Calculated properties

monoclinic Bi1 Co1 Sb1 Sn1 (Pm)
functional: PBEsol+DMFT
largest long-lived d-shell local moment in the paramagnetic state: 0.816 μ_B
largest instantaneous d-shell moment m_inst: 1.545 μ_B
quasiparticle mass renormalisation: 1.988

Y2Mn3CoSi4 (P-4m2)
functional: PBEsol+DMFT
largest long-lived d-shell local moment in the paramagnetic state: 2.031 μ_B
largest instantaneous d-shell moment m_inst: 2.645 μ_B

hexagonal Co3 In3 Pd2 (P-62m)
functional: PBEsol+DMFT
largest long-lived d-shell local moment in the paramagnetic state: 1.339 μ_B
largest instantaneous d-shell moment m_inst: 1.749 μ_B
quasiparticle mass renormalisation: 4.780

monoclinic Mn1 Ni1 S2 Se2 (Cm)
functional: PBEsol+DMFT
largest long-lived d-shell local moment in the paramagnetic state: 2.766 μ_B
largest instantaneous d-shell moment m_inst: 3.083 μ_B

tetragonal Co8 V1 (I4/mmm)
functional: PBEsol+DMFT
largest long-lived d-shell local moment in the paramagnetic state: 0.477 μ_B
largest instantaneous d-shell moment m_inst: 1.859 μ_B
quasiparticle mass renormalisation: 1.802

NiPtPd4Au2 (I4/mmm)
functional: PBEsol+DMFT
largest long-lived d-shell local moment in the paramagnetic state: 0.720 μ_B
largest instantaneous d-shell moment m_inst: 1.048 μ_B

tetragonal Cs2 Se4 Tl1 V1 (I-42m), P = 2 GPa
functional: PBEsol+DMFT
largest long-lived d-shell local moment in the paramagnetic state: 0.000 μ_B
largest instantaneous d-shell moment m_inst: 1.755 μ_B

tetragonal Mn1 O6 Ru1 Sr2 (P4/mbm)
functional: PBEsol+DMFT
largest long-lived d-shell local moment in the paramagnetic state: 2.953 μ_B
largest instantaneous d-shell moment m_inst: 3.142 μ_B

orthorhombic As1 Co1 Ir1 La1 P1 (C222)
functional: PBEsol+DMFT
largest long-lived d-shell local moment in the paramagnetic state: 0.311 μ_B
largest instantaneous d-shell moment m_inst: 1.420 μ_B
quasiparticle mass renormalisation: 1.259

hexagonal Al3 Hf2 Mn1 Ti1 (P6mm)
functional: PBEsol+DMFT
largest long-lived d-shell local moment in the paramagnetic state: 2.037 μ_B
largest instantaneous d-shell moment m_inst: 2.774 μ_B

orthorhombic Cl1 Cr1 S1 (Pmmn), +1% (001) biaxial strain, out-of-plane dimension fixed
functional: PBEsol+DMFT
largest long-lived d-shell local moment in the paramagnetic state: 3.130 μ_B
largest instantaneous d-shell moment m_inst: 3.326 μ_B

cubic F6 Ti1 Y1 (Fm-3m)
functional: PBEsol+DMFT
largest long-lived d-shell local moment in the paramagnetic state: 0.975 μ_B
largest instantaneous d-shell moment m_inst: 1.205 μ_B